Simulation summary

K2PdTe2 (space group No. 71) | DFT-PBEsol | conventional cell volume 317.6 Å³ | number of formula units Z 2
RaBe3O4 (space group P-62c) | DFT-r2SCAN | volume of the unit cell 179.2 Å³ | number of formula units Z 2
SrSeO4 (space group No. 141) | DFT-r2SCAN | unit cell volume 372.0 Å³ | number of atoms in the cell 24
Ti2ZrMoGe4 (space group No. 12) | DFT-r2SCAN | volume of the unit cell 285.2 Å³ | number of atoms in the cell 16